Computed values

We ran r2SCAN+U on O₂₄Ti₁₅V (space group P1) and found that its volume of the unit cell (Z = 1) is 430.8 Å³ and its volume per atom is 10.77 Å³.
When MnPtS₄ (space group Imma) is calculated with r²SCAN, the cell volume V is 470.2 Å³, the number of atoms in the cell is 24 and the volume per atom is 19.59 Å³.
When NiRu (space group P4/mmm) is calculated with PET-OMat-S (machine-learned potential), the unit-cell volume (Z = 1) is 24.67 Å³ and the volume per atom is 12.33 Å³.
We ran r2SCAN+rVV10 on HNbTe₂ (space group P6₃/mmc) and found that its cell volume V is 167.7 Å³, its number of formula units Z is 2 and its volume per atom is 20.96 Å³.
When L12 Pt₃Zn is calculated with PBEsol, the unit cell volume is 58.18 Å³ and the number of atoms in the cell is 4.
We ran AM05 on Ba₂Cd₃Ge (space group R-3m) and found that its unit cell volume (hexagonal axes, 18 atoms) is 492.8 Å³ and its volume per atom is 27.38 Å³.
We ran HSE06 on GaLaTe₂ (space group Pmc2₁) and found that its cell volume V is 234.8 Å³ and its number of formula units Z is 2.
We ran r²SCAN on BeMg4Se5 (space group I-4) and found that its unit-cell volume is 483.0 Å³ and its number of formula units Z is 2.
We ran PET-MAD-S 1.6 (machine-learned potential) on AsGa₂InP₂ (space group Imm2) and found that its unit cell volume (Z = 2) is 273.0 Å³ and its volume per atom is 22.75 Å³.
We ran PBE on B₆Ca (space group Pm-3m) and found that its unit cell volume (Z = 1) is 71.35 Å³.
When Pd4In3Sn2Sb (space group P3m1) is calculated with r²SCAN, the unit cell volume is 213.7 Å³ and the number of formula units Z is 1.
We ran r²SCAN on Ag₃GaSr (space group I4mm) and found that its unit cell volume (Z = 2) is 226.8 Å³.
When F₃Ga (space group R-3) is calculated with r2SCAN+D4, the unit-cell volume (hexagonal axes) is 304.3 Å³, the number of formula units Z is 6 and the volume per atom is 12.68 Å³.
We ran r2SCAN+rVV10 on BaO₆SrWZn (space group F-43m) and found that its volume of the unit cell is 514.0 Å³, its number of formula units Z is 4 and its volume per atom is 12.85 Å³.
We ran WC on AsBiSr₂Zn (space group Cmc2₁) and found that its unit cell volume (20 atoms) is 602.9 Å³.
We ran r²SCAN on GeIr₄Pd₄Si₇ (space group Pm) and found that its cell volume is 235.8 Å³, its number of formula units Z is 1 and its volume per atom is 14.74 Å³.
When CsO₂Y (space group I-42d) is calculated with r²SCAN, the cell volume V (16 atoms) is 378.7 Å³.
We ran rev-vdW-DF2 on PtPdSe4 (space group P21/c) and found that its cell volume V (Z = 2) is 267.1 Å³.
We ran r²SCAN on BiK₂NaO₄ (space group P2/c) and found that its unit cell volume (Z = 2) is 247.5 Å³.
When ZrScRh10 (space group C2/m) is calculated with r²SCAN, the unit cell volume is 350.9 Å³ and the number of atoms in the cell is 24.
When MgRu (space group P1) is calculated with r²SCAN, the volume of the conventional unit cell is 318.6 Å³ and the number of atoms in the cell is 20.
We ran r2SCAN+rVV10 on LiAlSiTe4 (space group I-4) and found that its cell volume V is 439.9 Å³ and its number of atoms in the cell is 14.
We ran r2SCAN+rVV10 on As₂BaLi₂Zn (space group P2₁/c) and found that its unit cell volume (24 atoms) is 503.0 Å³.
When Br₆CrCs₂In (space group Fm-3m) is calculated with PBEsol (remark: not the ground state), the cell volume (Z = 4) is 1332 Å³.
When Li₉O₃₂V₁₅ (space group P-1) is calculated with r2SCAN+U, the cell volume is 564.5 Å³ and the number of atoms in the cell is 56.
We ran optB88-vdW on Hf₂PtS₆ (space group P-3m1) and found that its unit cell volume is 188.6 Å³ and its number of atoms in the cell is 9.
When Ga₂GeSe₂Te₂ (space group I-4m2) is calculated with SevenNet-0 (machine-learned potential), the unit cell volume (Z = 2) is 364.0 Å³.
We ran r²SCAN on Ta3Au2 (space group I4/mmm) and found that its volume of the conventional unit cell is 175.6 Å³ and its number of atoms in the cell is 10.
When CLiO₂ (space group P2₁/c) is calculated with LDA, the conventional cell volume (Z = 4) is 138.4 Å³.
We ran PET-MAD-S 1.6 (machine-learned potential) on CuAu-ordered AlGaN₂ (space group P-4m2) and found that its volume of the unit cell is 43.62 Å³ and its number of formula units Z is 1.
When GeSiTi₂ (space group Immm) is calculated with r²SCAN, the volume of the conventional unit cell is 122.0 Å³ and the number of atoms in the cell is 8.
We ran r²SCAN on cubic perovskite O₃SiSr and found that its conventional cell volume (Z = 1) is 49.12 Å³ and its volume per atom is 9.825 Å³.